Simulation summary

Q: What does r²SCAN give for Sr$_{2}$GaRhO$_{5}$ (space group No. 36)?
A: The average net Bader charge per Sr atom is 1.58 e, the average net Bader charge per Ga atom is 1.90 e, the average net Bader charge per Rh atom is 1.24 e and the average net Bader charge per O atom is -1.26 e.